| Compound | Symmetry | Case | Functional | Remark | Result |
|---|---|---|---|---|---|
| Sb3Te2 | P-3m1 | wavelength: 633, thickness: 10 | DFT-r2SCAN | only rough, in a semimetal | ωp,mid/ωp,max (principal values) 1 |
| La2IrO5 | I4/m | - | DFT-r2SCAN | - | bulk modulus K 135 GPa |
| SrNiCo2F8 | P2/m | - | r2SCAN+U | - | conduction-band effective mass along the bc-plane normal 23 mₑ |
| Mo2Mn | I4/mmm | - | DFT-r2SCAN | not the ground state | cell volume per atom 14.9 Å³ per atom |
| Eu3HgSTe3 | R3m | - | DFT-PBEsol | - | cell volume per atom 29.3 Å³ per atom |
| SrCaSn | Pnma | temperature: 750 | r2SCAN+rVV10 | - | phonon thermal conductivity along the c axis at 750 K from r2SCAN Boltzmann transport calculations 0.86 W/m·K |
| Ba4InTaO8 | Cmmm | - | DFT-HSE06 | - | theoretical minimum direct energy gap 4.99 eV; theoretical Eg (with SOC) 4.86 eV; theoretical lowest direct energy gap with spin–orbit effects 4.99 eV |
| low quartz (silicon(IV) oxide) | - | Pt at an interstitial site (Pt_i) | DFT-HSE06 | - | ε(2+/+) − Ev 1.71 eV; Ec − ε(2+/+) 6.10 eV; ε(+/0) − Ev 3.59 eV; Ec − ε(+/0) 4.21 eV; ε(0/2-) − Ev 6.25 eV; Ec − ε(0/2-) 1.56 eV |
| LaTi2Co2 | I4/mmm | - | DFT-r2SCAN | - | partial DOS of La 5d states at EF per eV and La atom 0.85; partial DOS of La 4f states at EF per eV and La atom 0.076; partial DOS of Ti 3d states at EF per eV and Ti atom 0.94; partial DOS of Co 3d states at EF per eV and Co atom 0.42 |
| 3C-gallium monophosphide | - | native P interstitial (P_i) | r2SCAN with HSE06 band edges | - | number of unpaired electrons in the +3 charge state 0.00; number of unpaired electrons in the +2 charge state 1; number of unpaired electrons in the +1 charge state 0.00; number of unpaired electrons in the 0 charge state 1; number of unpaired electrons in the -1 charge state 0.00 |
| B2 SrCd | - | - | DFT-r2SCAN | - | bulk modulus K 27 GPa |
| TmPd2Ge | Pnma | - | DFT-r2SCAN | - | cell volume per atom 17.7 Å³ per atom |